| crystal | space group | method | remark | result |
|---|---|---|---|---|
| As2S | No. 11 | r2SCAN+rVV10 | - | total magnetic moment per formula unit 0.00 μB |
| Na4MgNi3F12 | Cmmm | r²SCAN | another spin order may be lower | total magnetic moment per formula unit 2.0 μB |
| potassium lead tribromide | No. 63 | r2SCAN+rVV10 | - | net magnetic moment 0.00 μB/formula unit |
| AlGaAsI | No. 63 | r2SCAN+rVV10 | - | net magnetic moment 0.00 μB/formula unit |
| beryllium phosphide | No. 51 | r2SCAN+rVV10 | - | net magnetic moment per f.u. 0.00 μB |
| MnHgTe3O12 | No. 13 | r2SCAN+U | the magnetic order is undecided | total magnetic moment 3.00 μB/formula unit |
| Sc3Mn2CuPb3 | Amm2 | PBEsol | another spin order may be lower | total spin moment 6.57 μB per formula unit |
| silver ferrite | No. 15 | HISS | doubtful: the run may have ended in a false, metastable or unconverged electronic or spin state; other calculations of this phase find no net moment | net magnetic moment 1.0 μB/formula unit |